Computed values

[r2SCAN+U] SrEuW4O12 in Pmm2: spontaneous magnetization = 0.29 T, DOS spin polarization at EF = 30 %
[r2SCAN meta-GGA] Fe2Ni5Cu in I4/mmm: spontaneous magnetization = 1.29 T, DOS spin polarization at EF = -41 %
[r2SCAN+rVV10] Pu3I3Cl5 in Amm2: spontaneous magnetization = 0.15 T, DOS spin polarization at EF = 32 %
[r2SCAN+rVV10] scandium(II) iodide in P63mc: spontaneous magnetization = 0.056 T, DOS spin polarization at EF = 27 %
[r2SCAN+rVV10] Ba4PdAg in C2/c: spontaneous magnetization = 0.017 T, DOS spin polarization at EF = 9 %
[r2SCAN meta-GGA] Pd4Pt3Au2 in C2/m: spontaneous magnetization = 0.17 T, DOS spin polarization at EF = -39 %
[r2SCAN+rVV10] Rb2NpCl6 in Fm-3m: spontaneous magnetization = 0.13 T
[r2SCAN meta-GGA] La2CePt3Sn3 in Amm2: spontaneous magnetization = 0.059 T
[r2SCAN+rVV10] Cs4U(SCN)8 in P4/n: spontaneous magnetization = 0.031 T
[r2SCAN meta-GGA] Sr2Rh4GeSb3 in P-4m2: spontaneous magnetization = 0.020 T, DOS spin polarization at EF = 14 %
[r2SCAN meta-GGA] RbPuO(PO4) in C2/c: spontaneous magnetization = 0.37 T
[r2SCAN meta-GGA] Cs4Nb3Si4O17 in C2/m: spontaneous magnetization = 0.027 T
[r2SCAN+U] MgMn2(PO4)2F2 in P1: spontaneous magnetization = 0.53 T
[r2SCAN meta-GGA] SrZn2F7 in Cmmm: spontaneous magnetization = 0.095 T, DOS spin polarization at EF = -100 %
[r2SCAN meta-GGA] Gd3WO6(BO3) in P63: spontaneous magnetization = 0.48 T
[r2SCAN meta-GGA] BaCa2AgF8 in P-1: spontaneous magnetization = 0.064 T